First-principles data

crystal & symmetry & functional & optical reflectivity R at 450 nm [%] & optical reflectivity R at 550 nm [%] & optical reflectivity R at 633 nm [%] & optical reflectivity R at 650 nm [%] \\
\hline
Ta5NbIr2 & P-4m2, No. 115 & r2SCAN & 67 & 62 & 61 & 61 \\
WRu3 & Imm2 & r2SCAN & 67 & 65 & 66 & 66 \\
SrPd3Bi2 & C2/m, No. 12 & r2SCAN & 45 & 47 & 50 & 51 \\
PdGaAl & F-43m, No. 216 & r2SCAN & 33 & 78 & 90 & 91 \\
Ir3Zn4 & P6_3/m, No. 176 & r2SCAN & 55 & 60 & 61 & 61 \\
VCr4Mn5 & P4/mmm, No. 123 & r2SCAN & 41 & 40 & 41 & 42 \\
Ta4NiSi & P4/mcc, No. 124 & r2SCAN & 55 & 53 & 55 & 55 \\
LaNi3Au2 & P6/mmm, No. 191 & r2SCAN & 52 & 57 & 58 & 58 \\
Ca3Rh2H & C2/c, No. 15 & r2SCAN & 47 & 47 & 46 & 46 \\
La2PdSn2 & C2/m, No. 12 & r2SCAN & 43 & 45 & 46 & 47 \\
LiYCu2As2 & P-3m1, No. 164 & r2SCAN & 43 & 43 & 45 & 45 \\
Cs2Ag2Br5 & P4/mmm, No. 123 & r²SCAN+rVV10 & 7 & 5 & 7 & 8 \\
Nb4InB2As & P-6m2 & r2SCAN & 49 & 48 & 48 & 48 \\
HoCoGe2 & Cmcm, No. 63 & r2SCAN & 41 & 38 & 42 & 44 \\
MgCoNiAl & F-43m, No. 216 & r2SCAN & 43 & 55 & 62 & 62 \\
ScGa6Al2 & P2_1/c, No. 14 & r2SCAN & 71 & 73 & 75 & 75 \\
Zr4InC2Bi & P-6m2, No. 187 & r2SCAN & 40 & 55 & 52 & 52 \\
Pd6Sn2Sb & P-62m, No. 189 & r2SCAN & 53 & 59 & 60 & 60 \\
Hf3N2 & R-3c, No. 167 & r2SCAN & 35 & 42 & 45 & 46 \\
CaNi3As2 & C2/m, No. 12 & r2SCAN & 41 & 46 & 49 & 49 \\
V & Fd-3m, No. 227 & r2SCAN & 52 & 69 & 69 & 68 \\
TaVMn2Fe2Ge2 & P-4m2, No. 115 & r2SCAN & 54 & 56 & 57 & 58 \\
Sc2Pd9Sb & P4/mmm, No. 123 & r2SCAN & 65 & 57 & 55 & 55 \\
CaNiCuGa & R3m, No. 160 & r2SCAN & 49 & 52 & 55 & 57 \\